{"compound": "tetragonal AgBSe2", "space_group": "I-42d", "method": "PBEsol", "volume of the unit cell [Å³]": 297.5, "number of formula units Z": 4, "volume per atom [Å³]": 18.59}
{"compound": "CuNiBr4", "space_group": "Pc", "method": "r2SCAN+U+rVV10", "unit cell volume [Å³]": 286.8, "number of formula units Z": 2}
{"compound": "Sr2NCl", "space_group": "R-3m", "method": "PBE", "unit cell volume (hexagonal axes) [Å³]": 283.1, "number of formula units Z": 3}
{"compound": "CrCoB2", "space_group": "Amm2", "method": "PET-OMat-S (machine-learned potential)", "unit cell volume (8 atoms) [Å³]": 65.30}
{"compound": "monoclinic BeCd4Se2Te3", "space_group": "Cm", "method": "PBE0", "cell volume [Å³]": 594.2, "number of formula units Z": 2, "volume per atom [Å³]": 29.71}
{"compound": "orthorhombic La2Y3Mg2", "space_group": "Cmmm", "method": "r2SCAN", "unit cell volume [Å³]": 443.0, "number of atoms in the cell": 14}
{"compound": "trigonal CsTaTeO6", "space_group": "P312", "method": "r2SCAN", "conventional cell volume (9 atoms) [Å³]": 164.8, "volume per atom [Å³]": 18.31}
{"compound": "CdI2-type CoBr2", "method": "r2SCAN+U+rVV10", "volume of the conventional unit cell (Z = 1) [Å³]": 74.10, "volume per atom [Å³]": 24.70}
{"compound": "MgCd2Hf3N6", "space_group": "P31m", "method": "SevenNet-l3i5 (machine-learned potential)", "volume of the conventional unit cell (Z = 1) [Å³]": 160.8}
{"compound": "trigonal ordered Cd0.5Zn0.5Te", "space_group": "P3m1", "method": "LDA", "volume of the unit cell [Å³]": 121.9, "number of atoms in the cell": 4}
{"compound": "Ni2PtAuBi6", "space_group": "Pm", "method": "LDA", "unit cell volume [Å³]": 230.7, "number of formula units Z": 1}
{"compound": "6R-TaSe2", "space_group": "R3m", "method": "rVV10", "unit cell volume (hexagonal axes) [Å³]": 408.4, "number of formula units Z": 6}